DFT results

With r2SCAN's bands fitted to HSE06's (with spin-orbit coupling), we obtain for LiCuAs2 in Pna2_1, No. 33 (temperature: 900, bands: hse06, carriers: electrons, doping: 19) an Eg of the adopted band structure in HSE06 with spin-orbit interaction of 0.82 eV.
Calculations on CaZn2As2 in P-3m1, No. 164 (temperature: 600, bands: hse06, carriers: electrons, doping: 19) with r2SCAN's bands fitted to HSE06's (with spin-orbit coupling) yield an Eg of the adopted band structure in HSE06 with spin-orbit interaction of 1.18 eV.
With r2SCAN's bands fitted to HSE06's (with spin-orbit coupling), we obtain for Be5Te3Se2 in I-4m2, No. 119 an Eg of the adopted band structure in HSE06 with spin-orbit interaction of 2.34 eV.